Simulation summary

formula & symmetry & method & remark & result \\
\hline
N$_2$PdTi$_4$ & Cmcm & r²SCAN & - & E$_{hull}$ 38 meV atom⁻¹; cohesive energy (E$_{coh}$) 5.97 eV atom⁻¹; electronic density of states at the Fermi level N(E$_F$) 0.58 per eV per atom; bare linear specific-heat coefficient γ$_b$ 9.52 mJ/(mol K²); mass per unit volume 6.21 g cm⁻³ \\
Au$_2$Ga$_2$SrY & P$\bar{3}$m1 & r²SCAN & - & E$_{hull}$ 0.0 meV atom⁻¹; cohesive energy (E$_{coh}$) 3.90 eV atom⁻¹; electronic density of states at the Fermi level N(E$_F$) 0.47 per eV per atom; bare linear specific-heat coefficient γ$_b$ 6.66 mJ/(mol K²); mass per unit volume 8.57 g cm⁻³; formation enthalpy with spin-orbit coupling -0.849 eV atom⁻¹ \\
a-Te$_{50}$Ge$_{31}$Se$_{19}$ & - & r²SCAN+rVV10 & a learned potential made the glass & lattice vibrational entropy at 300 K 5.45 k_B per atom; vibrational zero-point energy 22.4 meV atom⁻¹ \\
Ag7In & Fm-3m & r²SCAN & - & phonon contribution to the entropy (T = 50 K) 57.6 J/(mol K); phonon contribution to the entropy (T = 100 K) 153.6 J/(mol K); phonon contribution to the entropy (T = 200 K) 279.2 J/(mol K); phonon contribution to the entropy (T = 298 K) 356.0 J/(mol K); phonon contribution to the entropy (T = 600 K) 493.6 J/(mol K); phonon contribution to the entropy (T = 1000 K) 595.2 J/(mol K) \\
Sc$_3$Y$_{13}$ & Amm2 & r²SCAN & - & E$_{hull}$ 27 meV atom⁻¹; cohesive energy (E$_{coh}$) 4.08 eV atom⁻¹; electronic density of states at the Fermi level N(E$_F$) 0.86 per eV per atom; bare linear specific-heat coefficient γ$_b$ 32.3 mJ/(mol K²); mass per unit volume 4.18 g cm⁻³ \\
BrCrO$_3$Sr$_2$ & P4/nmm & r²SCAN+U+rVV10 & - & C$_V$ at 50 K 33.6 J/(mol K); C$_V$ at 100 K 79.8 J/(mol K); C$_V$ at 200 K 127.4 J/(mol K); C$_V$ at 298 K 147.7 J/(mol K); C$_V$ at 600 K 166.6 J/(mol K); C$_V$ at 1000 K 171.5 J/(mol K) \\
Ba2Pd3AuGa4 & P-4m2 & r²SCAN & - & E$_{hull}$ 56 meV atom⁻¹; cohesive energy (E$_{coh}$) 3.78 eV atom⁻¹; electronic density of states at the Fermi level N(E$_F$) 0.52 per eV per atom; bare linear specific-heat coefficient γ$_b$ 12.1 mJ/(mol K²); mass per unit volume 8.20 g cm⁻³; formation enthalpy with spin-orbit coupling -0.671 eV atom⁻¹ \\
Hf$_4$MnPd$_3$ & P4/mmm & r²SCAN & - & E$_{hull}$ 73 meV atom⁻¹; cohesive energy (E$_{coh}$) 5.61 eV atom⁻¹; electronic density of states at the Fermi level N(E$_F$) 0.75 per eV per atom; bare linear specific-heat coefficient γ$_b$ 14.24 mJ/(mol K²); mass per unit volume 12.98 g cm⁻³; formation enthalpy with spin-orbit coupling -0.492 eV atom⁻¹ \\
AsS$_2$Sc$_6$Te$_3$ & C2/m & r²SCAN & - & E$_{hull}$ 51 meV atom⁻¹; cohesive energy (E$_{coh}$) 4.95 eV atom⁻¹; electronic density of states at the Fermi level N(E$_F$) 0.44 per eV per atom; bare linear specific-heat coefficient γ$_b$ 12.5 mJ/(mol K²); mass per unit volume 5.01 g cm⁻³; formation enthalpy with spin-orbit coupling -1.633 eV atom⁻¹ \\
FeNi$_9$V$_2$ & P4/mmm & r²SCAN & - & E$_{hull}$ 44 meV atom⁻¹; cohesive energy (E$_{coh}$) 4.80 eV atom⁻¹; electronic density of states at the Fermi level N(E$_F$) 0.69 per eV per atom; bare linear specific-heat coefficient γ$_b$ 19.6 mJ/(mol K²); mass per unit volume 8.72 g cm⁻³ \\
InMoO$_6$Sb & P4$_2$nm & r²SCAN & - & C$_V$ at 50 K 19.8 J/(mol K); C$_V$ at 100 K 63.9 J/(mol K); C$_V$ at 200 K 131.4 J/(mol K); C$_V$ at 298 K 169.2 J/(mol K); C$_V$ at 600 K 207.0 J/(mol K); C$_V$ at 1000 K 217.8 J/(mol K) \\
Ga$_2$GeMgO$_6$ & P2/c & PET-MAD, harmonic, on a structure that the potential relaxed and DFT didn't & - & first phononic band gap edge ratio from a machine-learned interatomic potential (upper/lower, 1 when there is no gap) 1.01; zero-point energy from a machine-learned potential 74.9 meV atom⁻¹; vibrational contribution to the entropy at T = 298 K (ML potential) 164 J/(mol K) \\